When Ni<sub>4</sub>O(PO<sub>4</sub>)<sub>2</sub> (P-1) is calculated with r2SCAN+U, the unit cell volume is 327.3 Å³ and the number of formula units Z is 2.
When SrCa<sub>3</sub>Ga<sub>4</sub> (P4/mmm) is calculated with r2SCAN meta-GGA, the cell volume is 204.0 Å³, the number of formula units Z is 1 and the volume per atom is 25.50 Å³.
When Cu<sub>4</sub>Ag<sub>5</sub> (I4/mmm) is calculated with DFT (PBEsol), the unit cell volume (18 atoms) is 259.3 Å³.
When La4LuBiV6O24 (C2) is calculated with r2SCAN meta-GGA, the volume of the conventional unit cell is 933.1 Å³ and the number of formula units Z is 2.